Computed values

| compound | symmetry | theory | remark | result |
|---|---|---|---|---|
| Sr<sub>8</sub>Sb<sub>4</sub>SeS | I-4, no. 82 | r2SCAN+rVV10 | - | magnetic moment per formula unit 0.00 μB |
| OsSbTe | P2<sub>1</sub>/c, no. 14 | r2SCAN+rVV10 | - | total magnetic moment 0.00 μB/formula unit |
| MnO | P6<sub>3</sub>/m, no. 176 | r2SCAN+U | - | total spin moment 0.00 μB/formula unit |
| FePtAgNi5 | P4/mmm | GGA-PBEsol | another spin order may be lower | magnetic moment per formula unit 6.18 μB |
| Mg<sub>5</sub>Ca<sub>3</sub>F<sub>16</sub> | C2/c, no. 15 | r2SCAN+rVV10 | - | net moment per formula unit 0.00 μB |
| AlCoGe | P4/nmm, no. 129 | DFT-LDA | - | net moment 0.36 μB/formula unit |
| Os<sub>2</sub>Ac<sub>3</sub>O<sub>10</sub> | C2/m, no. 12 | r2SCAN meta-GGA | - | total spin moment 0.00 μB per formula unit |
| Sn<sub>2</sub>Ni<sub>2</sub>Li | P-3m1, no. 164 | r2SCAN meta-GGA | - | total spin moment 0.00 μB/formula unit |
| BeY<sub>2</sub>S<sub>4</sub> | Pnma, no. 62 | r2SCAN meta-GGA | - | total magnetic moment 0.00 μB per formula unit |
| Pt2AuBi2Te2 | R3m | DFT-LDA | - | magnetic moment per formula unit 0.00 μB |
| Th3P4-type La<sub>3</sub>S<sub>4</sub> | - | optB88-vdW | - | net magnetic moment per formula unit 0.00 μB |
| ZnNaBr<sub>3</sub> | R-3, no. 148 | r2SCAN meta-GGA | - | total spin moment 0.00 μB per formula unit |
| AlCdLiF<sub>6</sub> | R-3, no. 148 | r2SCAN+rVV10 | - | magnetic moment 0.00 μB/formula unit |
| Cr<sub>2</sub>PrB<sub>6</sub> | Immm, no. 71 | GGA-PBE | 4f moments left out | magnetic moment 0.00 μB/formula unit |
| BiTlO<sub>2</sub> | Pmm2, no. 25 | r2SCAN meta-GGA | - | net magnetic moment 0.00 μB/formula unit |
| MgMo2O5 | Cmcm | r2SCAN+U | - | magnetic moment 0.00 μB/formula unit |
| FeSi2 | Cmce | r2SCAN0 | - | total magnetic moment 0.00 μB/formula unit |
| Li2Ga2GeS6 | Fdd2 | r2SCAN+rVV10 | - | magnetic moment 0.00 μB/formula unit |
| Cu2Hg(CN)4 | Pm | r2SCAN+rVV10 | - | magnetic moment 0.00 μB per formula unit |
| Ti4Al2C3 | R-3m | r2SCAN meta-GGA | - | total magnetic moment 0.00 μB/formula unit |
| Ta<sub>3</sub>Ag<sub>2</sub>S<sub>6</sub> | P6<sub>3</sub>/mmc, no. 194 | r2SCAN meta-GGA | - | magnetic moment 0.00 μB per formula unit |
| Zn<sub>2</sub>PtTa<sub>4</sub> | P6<sub>2</sub>22, no. 180 | r2SCAN meta-GGA | - | magnetic moment 0.00 μB/formula unit |
| CoIr<sub>2</sub>Hf<sub>4</sub> | R-3m, no. 166 | r2SCAN meta-GGA | another spin order may be lower | net magnetic moment 1.09 μB/formula unit |
| InPd<sub>4</sub>Ti<sub>5</sub> | Pmmm, no. 47 | r2SCAN meta-GGA | - | magnetic moment 0.00 μB per formula unit |